DFT results

According to r2SCAN+D3(BJ)-ATM, Sc5AgSe8 in F-43m has a unit cell volume of 1401 Å³, a number of formula units Z of 4 and a volume per atom of 25.01 Å³.
According to r2SCAN+rVV10, Ca4Bi3 in I-43d has a unit cell volume of 882.8 Å³ and a number of formula units Z of 4.
According to r2SCAN, CoLi7 in Fm-3m, no. 225 (remark: not the ground state; doubtful) has a unit cell volume (32 atoms) of 566.4 Å³.
According to r2SCAN, ilmenite-type MgGeO3 in R-3 has a cell volume (hexagonal axes) of 291.0 Å³ and a number of formula units Z of 6.
At the CHGNet 0.3.0 (machine-learned potential) level, FePt3 in P4/mmm, no. 123 shows a cell volume of 58.99 Å³ and a number of atoms in the cell of 4.
According to PBEsol, LaAu2ZnCd in F222, no. 22 has a conventional cell volume (Z = 4) of 430.4 Å³.
According to r2SCAN, LaCoGeP in P4/nmm, no. 129 has a unit cell volume (8 atoms) of 157.5 Å³.
At the PBEsol level, hcp ruthenium shows a conventional cell volume (2 atoms) of 26.63 Å³.
At the PBE level, HfTi2Nb3N6 in Pmm2, no. 25 shows a volume of the unit cell of 127.5 Å³ and a number of atoms in the cell of 12.
At the PBEsol level, Zr5Fe4Rh in P4/mmm shows a volume of the conventional unit cell of 157.1 Å³ and a number of atoms in the cell of 10.
At the LDA level, wurtzite beryllium telluride shows a cell volume V of 85.66 Å³ and a number of atoms in the cell of 4.
According to r2SCAN, KMg4As3 in P4/mmm, no. 123 has a conventional cell volume (Z = 1) of 203.5 Å³ and a volume per atom of 25.44 Å³.
At the r2SCAN level, In3Ga2Sn2 in C2/m, no. 12 shows a volume of the unit cell of 342.3 Å³ and a number of atoms in the cell of 14.
According to r2SCAN+rVV10, BiScO2 in P-1, no. 2 has a unit cell volume of 903.8 Å³ and a number of atoms in the cell of 48.
At the PBEsol+D3(BJ) level, BaMg6Al2 in P4/mmm, no. 123 shows a volume of the unit cell of 211.7 Å³, a number of formula units Z of 1 and a volume per atom of 23.53 Å³.
At the HSE03 level, nickel trialuminide (NiAl3) in P63/mmc, no. 194 shows a conventional cell volume of 113.9 Å³ and a number of atoms in the cell of 8.
At the PBEsol level, CdZnTe2 in Pmm2, no. 25 shows a volume of the conventional unit cell (12 atoms) of 371.0 Å³.
According to r2SCAN, ScFe in P21/m, no. 11 has a unit cell volume (76 atoms) of 1305 Å³.
According to r2SCAN, cubic LaAlO3 in Pm-3m has a cell volume V of 54.17 Å³ and a number of atoms in the cell of 5.
According to r2SCANh, SrSiP2 in I-42d has a volume of the unit cell of 367.0 Å³, a number of atoms in the cell of 16 and a volume per atom of 22.94 Å³.
According to HSE06, GaAlAs2Sb4 in Cm, no. 8 has a unit cell volume of 404.3 Å³ and a number of formula units Z of 2.
At the rev-vdW-DF2 level, Ga4Se3S in P3m1, no. 156 shows a volume of the unit cell of 386.2 Å³ and a number of formula units Z of 2.
According to r2SCAN, Pd4ZnAl3 in R3, no. 146 has a unit-cell volume (hexagonal axes) of 345.4 Å³ and a number of atoms in the cell of 24.
At the r2SCAN+rVV10 level, zinc-blende GaAs in F-43m shows a unit-cell volume (Z = 4) of 180.3 Å³ and a volume per atom of 22.53 Å³.